PBE+D3(BJ) predicts that a 2D sheet of orthorhombic antimony selenide (space group Pnma) (layer count 2) has a cleavage energy of 0.56 J/m².
PBE+D3(BJ) predicts that a 2D sheet of 1T-SnSSe (layer count 2) has a cleavage energy of 0.36 J/m².
rev-vdW-DF2 predicts that a sheet of SnPbO2 (space group P4/nmm) (1 layer) has a cleavage energy of 0.34 J/m².
PET-OMat-S+D3(BJ) (machine-learned potential) predicts that a sheet of 2H-WSSe (space group P63mc) (1 layer) has a cleavage energy of 0.56 J/m².
r2SCAN+D3(BJ) predicts that a sheet of YCl (space group R-3m) (1 layer) has a cleavage energy of 0.22 J/m².
SevenNet-0+D3(BJ) (machine-learned potential) predicts that a 2D sheet of CdI2-type hafnium disulfide (layer count 3) has a cleavage energy of 0.44 J/m².
vdW-DF2 predicts that a 2D sheet of 2H-tungsten disulfide (space group P63/mmc) (1-layer slab) has a cleavage energy of 0.33 J/m².
LDA+U gives a 2D sheet of orthorhombic Ti2N2FBr (space group Pmm2) (layer count 2) a cleavage energy of 0.27 J/m².
r2SCAN+D3(BJ) gives a 2D sheet of ε-gallium telluride (layer count 2) a cleavage energy of 0.25 J/m².
r2SCAN+D3(BJ) predicts that a 2D sheet of monoclinic ZrTaS2Se2 (space group Pm) (layer count 3) has a cleavage energy of 0.44 J/m².
PET-MAD-S 1.6+D3(BJ) (machine-learned potential) gives a sheet of W2S3Se (space group P2/m) (1 layer) a cleavage energy of 0.46 J/m².
PBE+D3(BJ) gives a 2D sheet of monoclinic ZrSnS2Se2 (space group Pm) (layer count 2) a cleavage energy of 0.38 J/m².
rev-vdW-DF2 gives a 2D sheet of hexagonal boron arsenide (space group P63/mmc) (layer count 4) a cleavage energy of 0.31 J/m².
PBE+D3(BJ) predicts that a 2D sheet of rhombohedral ordered Ge0.5Si0.5CrTe3 (space group R3) (layer count 3) has a cleavage energy of 0.45 J/m².
DFT (LDA) predicts that a 2D sheet of 1T-hafnium diselenide (space group P-3m1) (1-layer slab) has a cleavage energy of 0.23 J/m².
PBE+D3(BJ) predicts that a 2D sheet of monoclinic TiSnSSe3 (space group Cm) (layer count 2) has a cleavage energy of 0.38 J/m².
PBE+D3(BJ) gives a 2D sheet of hexagonal ordered In0.5Ga0.5Te (space group P63mc) (layer count 3) a cleavage energy of 0.31 J/m².
r2SCAN+D3(BJ) gives a sheet of Sb2SeTe2 (space group R3m) (2 layers) a cleavage energy of 0.38 J/m².
rVV10 predicts that a 2D sheet of tetragonal lead(II) oxide (space group P4/nmm) (layer count 4) has a cleavage energy of 0.46 J/m².
PBE+D3(BJ) predicts that a 2D sheet of monoclinic LuNbS6 (space group Pm) (1-layer slab) has a cleavage energy of 0.50 J/m².
PBE+D3(BJ) predicts that a sheet of Sn4S7Se (space group Cm) (1 layer) has a cleavage energy of 0.33 J/m².
MACE-MPA-0+D3(BJ) (machine-learned potential) predicts that a sheet of SnF4 (space group I4/mmm) (3 layers) has a cleavage energy of 0.19 J/m².
PBE+D3(BJ) predicts that a 2D sheet of monoclinic NbWS4 (space group Cm) (1-layer slab) has a cleavage energy of 0.61 J/m².
PBE+D3(BJ) gives a 2D sheet of rhombohedral Y2GeI2 (space group R-3m) (layer count 2) a cleavage energy of 0.26 J/m².